Computed values

Calculations on CaScMo2O8 (I-4) with DFT-HSE06 yield an electronic permittivity of 4.61, a refractive index of 2.15, a birefringence of 0.047, a reflectance below the gap of 0.133 and an electronic polarisability of 18.5 Å³ per formula unit.
Calculations on Sr2Ca2Bi2S (I4/mmm) with r2SCAN and r2SCAN+rVV10 yield an electronic permittivity of 9.14, an ionic permittivity of 15.5, a refractive index of 3.02, a birefringence of 0.129, a reflectance below the gap of 0.253 and an electronic polarisability of 40.9 Å³ per formula unit.
With DFT-HSE06, we obtain for TeSe4 (Cc) an electronic permittivity of 9.59, a refractive index of 3.10, a birefringence of 0.937, a reflectance below the gap of 0.262 and an electronic polarisability of 28.5 Å³ per formula unit.
Calculations on AgMg2InSe4 (I-42m) with r2SCAN and r2SCAN+rVV10 yield an electronic permittivity of 5.61, an ionic permittivity of 2.49, a refractive index of 2.37, a birefringence of 0.032, a reflectance below the gap of 0.165 and an electronic polarisability of 31.0 Å³ per formula unit.